Simulation summary

We ran r2SCAN+rVV10 on BaGa2Sb2 in R-3m and found that its E_hull is 60 meV per atom, its cohesive energy E_c is 3.38 eV/atom, its electronic density of states at the Fermi level N(E_F) is 0.006 per eV per atom, its bare Sommerfeld coefficient is 0.070 mJ/(mol K²), its ρ_calc is 5.62 g/cc and its formation energy per atom including spin-orbit coupling is -0.605 eV/atom. When BaGa2Sb2 (orthorhombic, Pnma) is measured, the density is 5.95 g/cm³ (calculated from X-ray cell).
We ran r2SCAN+U+rVV10 on RbMgFe2Cl8 in C2/m and found that its E_hull is 85 meV per atom, its electronic density of states at the Fermi level N(E_F) is 0.68 per eV per atom, its bare Sommerfeld coefficient is 19.3 mJ/(mol K²) and its ρ_calc is 2.60 g/cc.
When Pd2Ag2Bi in C2/m is calculated with r²SCAN, the E_hull is 73 meV per atom, the cohesive energy E_c is 3.34 eV/atom, the electronic density of states at the Fermi level N(E_F) is 0.35 per eV per atom, the bare Sommerfeld coefficient is 4.15 mJ/(mol K²), the ρ_calc is 11.73 g/cc and the formation energy per atom including spin-orbit coupling is -0.062 eV/atom.
When SrLaRu2Si2 in P4mm is calculated with r²SCAN, the E_hull is 54 meV per atom, the cohesive energy E_c is 5.34 eV/atom, the electronic density of states at the Fermi level N(E_F) is 0.60 per eV per atom, the bare Sommerfeld coefficient is 8.46 mJ/(mol K²) and the ρ_calc is 5.96 g/cc.
We ran r²SCAN on Sc2IrGe in P2_1/m and found that its E_hull is 72 meV per atom, its cohesive energy E_c is 5.71 eV/atom, its electronic density of states at the Fermi level N(E_F) is 0.49 per eV per atom, its bare Sommerfeld coefficient is 4.68 mJ/(mol K²), its ρ_calc is 8.00 g/cc and its formation energy per atom including spin-orbit coupling is -0.942 eV/atom.
We ran r2SCAN+rVV10 on Rb2MnU2S6 in C2/m and found that its E_hull is 38 meV per atom, its cohesive energy E_c is 4.84 eV/atom, its electronic density of states at the Fermi level N(E_F) is 0.20 per eV per atom, its bare Sommerfeld coefficient is 5.2 mJ/(mol K²), its ρ_calc is 4.76 g/cc and its formation energy per atom including spin-orbit coupling is -1.608 eV/atom.
We ran r2SCAN+rVV10 on Tl3Ca2CeS6 in C2/m and found that its E_hull is 82 meV per atom, its cohesive energy E_c is 4.31 eV/atom, its electronic density of states at the Fermi level N(E_F) is 0.56 per eV per atom, its bare Sommerfeld coefficient is 15.7 mJ/(mol K²), its ρ_calc is 5.53 g/cc and its formation energy per atom including spin-orbit coupling is -1.414 eV/atom.
We ran r²SCAN on Sc6Cu16Al7 in Fm-3m and found that its E_hull is 0.0 meV per atom, its cohesive energy E_c is 4.25 eV/atom, its electronic density of states at the Fermi level N(E_F) is 0.39 per eV per atom, its bare Sommerfeld coefficient is 26.4 mJ/(mol K²) and its ρ_calc is 5.82 g/cc.
We ran r²SCAN on Ce3Nd5N8 in R-3m and found that its E_hull is 2 meV per atom, its electronic density of states at the Fermi level N(E_F) is 0.49 per eV per atom, its bare Sommerfeld coefficient is 18.6 mJ/(mol K²), its ρ_calc is 7.76 g/cc and its net moment μ_net not counting the neodymium 4f electrons is 0.00 μB per formula unit.
When Cu2Fe3Ti(PO4)6 in P1 is calculated with r2SCAN+U, the E_hull is 54 meV per atom, the electronic density of states at the Fermi level N(E_F) is 0.12 per eV per atom, the bare Sommerfeld coefficient is 10.4 mJ/(mol K²) and the ρ_calc is 3.50 g/cc.
When LiPtBe4 in F-43m is calculated with r²SCAN, the E_hull is 0.0 meV per atom, the cohesive energy E_c is 4.19 eV/atom, the electronic density of states at the Fermi level N(E_F) is 0.29 per eV per atom, the bare Sommerfeld coefficient is 4.14 mJ/(mol K²), the ρ_calc is 6.99 g/cc and the formation energy per atom including spin-orbit coupling is -0.449 eV/atom.
When BiRhS2 in P3m1 is calculated with r2SCAN+rVV10, the E_hull is 83 meV per atom, the cohesive energy E_c is 4.09 eV/atom, the electronic density of states at the Fermi level N(E_F) is 0.17 per eV per atom, the bare Sommerfeld coefficient is 1.56 mJ/(mol K²), the ρ_calc is 7.47 g/cc and the formation energy per atom including spin-orbit coupling is -0.449 eV/atom.
When CaAgAuSi2 in I-4m2 is calculated with r²SCAN, the E_hull is 30 meV per atom, the cohesive energy E_c is 3.96 eV/atom, the electronic density of states at the Fermi level N(E_F) is 0.26 per eV per atom, the bare Sommerfeld coefficient is 3.00 mJ/(mol K²), the ρ_calc is 7.06 g/cc and the formation energy per atom including spin-orbit coupling is -0.429 eV/atom.
When Ta5V in Cmmm is calculated with r²SCAN, the E_hull is 56 meV per atom, the cohesive energy E_c is 7.39 eV/atom, the electronic density of states at the Fermi level N(E_F) is 1.05 per eV per atom, the bare Sommerfeld coefficient is 14.88 mJ/(mol K²), the ρ_calc is 15.13 g/cc and the formation energy per atom including spin-orbit coupling is 0.012 eV/atom.
We ran r²SCAN on Co2NiSb6 in P-31m and found that its E_hull is 107 meV per atom, its cohesive energy E_c is 3.32 eV/atom, its electronic density of states at the Fermi level N(E_F) is 0.48 per eV per atom, its bare Sommerfeld coefficient is 10.08 mJ/(mol K²), its ρ_calc is 8.05 g/cc and its formation energy per atom including spin-orbit coupling is -0.052 eV/atom.
When BaScSn in P4/nmm is calculated with r²SCAN, the E_hull is 17 meV per atom, the cohesive energy E_c is 3.81 eV/atom, the electronic density of states at the Fermi level N(E_F) is 0.21 per eV per atom, the bare Sommerfeld coefficient is 1.50 mJ/(mol K²), the ρ_calc is 4.83 g/cc and the formation energy per atom including spin-orbit coupling is -0.705 eV/atom.
We ran r²SCAN on ScVRu2 in P4/mmm and found that its E_hull is 0.0 meV per atom, its cohesive energy E_c is 5.84 eV/atom, its electronic density of states at the Fermi level N(E_F) is 0.29 per eV per atom, its bare Sommerfeld coefficient is 2.72 mJ/(mol K²) and its ρ_calc is 8.38 g/cc.
We ran r²SCAN on CrNi2Cu in P4/mmm and found that its E_hull is 23 meV per atom, its cohesive energy E_c is 4.15 eV/atom, its electronic density of states at the Fermi level N(E_F) is 0.58 per eV per atom, its bare Sommerfeld coefficient is 5.44 mJ/(mol K²) and its ρ_calc is 8.62 g/cc.
When ScHfZr in I4mm is calculated with r²SCAN, the E_hull is 104 meV per atom, the cohesive energy E_c is 5.27 eV/atom, the electronic density of states at the Fermi level N(E_F) is 1.48 per eV per atom, the bare Sommerfeld coefficient is 10.50 mJ/(mol K²), the ρ_calc is 7.42 g/cc and the formation energy per atom including spin-orbit coupling is 0.083 eV/atom.
We ran r²SCAN on La4Ir3 in I-43d and found that its E_hull is 0.0 meV per atom, its cohesive energy E_c is 6.06 eV/atom, its electronic density of states at the Fermi level N(E_F) is 0.67 per eV per atom, its bare Sommerfeld coefficient is 11.06 mJ/(mol K²), its ρ_calc is 10.36 g/cc and its formation energy per atom including spin-orbit coupling is -0.717 eV/atom.
When CaIrPdGa2 in P4/nmm is calculated with r²SCAN, the E_hull is 1 meV per atom, the cohesive energy E_c is 4.53 eV/atom, the electronic density of states at the Fermi level N(E_F) is 0.36 per eV per atom, the bare Sommerfeld coefficient is 4.25 mJ/(mol K²), the ρ_calc is 8.65 g/cc and the formation energy per atom including spin-orbit coupling is -0.725 eV/atom.
We ran r2SCAN+rVV10 on La6YTe8 in Fm-3m and found that its E_hull is 5 meV per atom, its cohesive energy E_c is 5.14 eV/atom, its electronic density of states at the Fermi level N(E_F) is 0.53 per eV per atom, its bare Sommerfeld coefficient is 18.8 mJ/(mol K²), its ρ_calc is 6.08 g/cc and its formation energy per atom including spin-orbit coupling is -1.815 eV/atom.
We ran r²SCAN on Zr2Al3C4 in P63/mmc and found that its E_hull is 0.0 meV per atom, its cohesive energy E_c is 6.45 eV/atom, its electronic density of states at the Fermi level N(E_F) is 0.10 per eV per atom, its bare Sommerfeld coefficient is 2.16 mJ/(mol K²) and its ρ_calc is 4.79 g/cc. Experiment gives Zr2Al3C4 (P63mc) a density of 4.73 g/cm³ (ceramic).
When rock-salt yttrium monotelluride (YTe) is calculated with r2SCAN+rVV10, the E_hull is 35 meV per atom, the cohesive energy E_c is 4.97 eV/atom, the electronic density of states at the Fermi level N(E_F) is 0.56 per eV per atom, the bare Sommerfeld coefficient is 2.64 mJ/(mol K²), the ρ_calc is 6.22 g/cc and the formation energy per atom including spin-orbit coupling is -1.534 eV/atom.